Task: estimate the SOGGA11 result for KLiGeF₆ (P312, no. 149).
Answer: average high-frequency dielectric constant 1.818, long-wavelength refractive index n∞ averaged over polarisation directions 1.349 and optical birefringence (extraordinary minus ordinary) -0.013